{"compound": "Nb₂PdSe₄S₂", "space_group": "C2/m", "method": "r2SCAN+rVV10", "average atomic basin volume of palladium from Bader analysis [Å³]": 18.4, "average atomic basin volume of niobium from Bader analysis [Å³]": 12.4, "average atomic basin volume of selenium from Bader analysis [Å³]": 25.5, "average atomic basin volume of sulfur from Bader analysis [Å³]": 23.9}
{"compound": "Ce₂Ni₂Sn", "space_group": "Immm", "method": "r2SCAN", "average atomic basin volume of cerium from Bader analysis [Å³]": 21.5, "average atomic basin volume of nickel from Bader analysis [Å³]": 17.8, "average atomic basin volume of tin from Bader analysis [Å³]": 26.9}
{"compound": "Rb2Ti6O13", "space_group": "C2/m", "method": "r2SCAN", "average atomic basin volume of rubidium from Bader analysis [Å³]": 23.5, "average atomic basin volume of titanium from Bader analysis [Å³]": 7.1, "average atomic basin volume of oxygen from Bader analysis [Å³]": 13.9}
{"compound": "RbTlSr₂I₆", "space_group": "R3", "method": "r2SCAN+rVV10", "average atomic basin volume of rubidium from Bader analysis [Å³]": 30.4, "average atomic basin volume of thallium from Bader analysis [Å³]": 35.3, "average atomic basin volume of strontium from Bader analysis [Å³]": 20.5, "average atomic basin volume of iodine from Bader analysis [Å³]": 58.1}
{"compound": "La₄RhGa₁₂", "space_group": "Im3̄m", "method": "r2SCAN", "average atomic basin volume of lanthanum from Bader analysis [Å³]": 21.6, "average atomic basin volume of rhodium from Bader analysis [Å³]": 22.0, "average atomic basin volume of gallium from Bader analysis [Å³]": 20.1}
{"compound": "Pd₄Au₃Sb₂", "space_group": "C2/m", "method": "r2SCAN", "average atomic basin volume of palladium from Bader analysis [Å³]": 16.3, "average atomic basin volume of gold from Bader analysis [Å³]": 18.4, "average atomic basin volume of antimony from Bader analysis [Å³]": 18.1}
{"compound": "CaLa₃Ag₄", "space_group": "P4/mmm", "method": "r2SCAN", "average atomic basin volume of calcium from Bader analysis [Å³]": 15.4, "average atomic basin volume of lanthanum from Bader analysis [Å³]": 24.9, "average atomic basin volume of silver from Bader analysis [Å³]": 31.6}
{"compound": "TiNb", "space_group": "P4/nmm", "method": "r2SCAN", "average atomic basin volume of titanium from Bader analysis [Å³]": 14.5, "average atomic basin volume of niobium from Bader analysis [Å³]": 21.0}
{"compound": "Cu₃Hf₃S₈", "space_group": "R3̄m", "method": "r2SCAN", "average atomic basin volume of copper from Bader analysis [Å³]": 13.1, "average atomic basin volume of hafnium from Bader analysis [Å³]": 12.2, "average atomic basin volume of sulfur from Bader analysis [Å³]": 24.5}
{"compound": "Zr₂Ga₂Al", "space_group": "Fdd2", "method": "r2SCAN", "average atomic basin volume of zirconium from Bader analysis [Å³]": 16.3, "average atomic basin volume of gallium from Bader analysis [Å³]": 21.7, "average atomic basin volume of aluminum from Bader analysis [Å³]": 14.3}
{"compound": "CaBiCr2O6", "space_group": "Pmn21", "method": "r2SCAN+U", "average atomic basin volume of calcium from Bader analysis [Å³]": 11.1, "average atomic basin volume of bismuth from Bader analysis [Å³]": 15.3, "average atomic basin volume of chromium from Bader analysis [Å³]": 7.3, "average atomic basin volume of oxygen from Bader analysis [Å³]": 11.7}
{"compound": "MgBe₂Te₃", "space_group": "Cc", "method": "r2SCAN+rVV10", "average atomic basin volume of magnesium from Bader analysis [Å³]": 7.3, "average atomic basin volume of beryllium from Bader analysis [Å³]": 3.1, "average atomic basin volume of tellurium from Bader analysis [Å³]": 46.9}
{"compound": "ε-Au₃In", "method": "r2SCAN", "average atomic basin volume of gold from Bader analysis [Å³]": 19.4, "average atomic basin volume of indium from Bader analysis [Å³]": 15.3}
{"compound": "TlCeNbO5", "space_group": "C2/c", "method": "r2SCAN", "average atomic basin volume of thallium from Bader analysis [Å³]": 30.0, "average atomic basin volume of cerium from Bader analysis [Å³]": 16.1, "average atomic basin volume of niobium from Bader analysis [Å³]": 11.9, "average atomic basin volume of oxygen from Bader analysis [Å³]": 17.6}
{"compound": "Sc2Pd4Zn3", "space_group": "C2/m", "method": "r2SCAN", "average atomic basin volume of scandium from Bader analysis [Å³]": 10.1, "average atomic basin volume of palladium from Bader analysis [Å³]": 19.4, "average atomic basin volume of zinc from Bader analysis [Å³]": 13.9}
{"compound": "Ba6IrPd2", "space_group": "Pnnm", "method": "r2SCAN", "average atomic basin volume of barium from Bader analysis [Å³]": 43.0, "average atomic basin volume of iridium from Bader analysis [Å³]": 45.1, "average atomic basin volume of palladium from Bader analysis [Å³]": 47.2}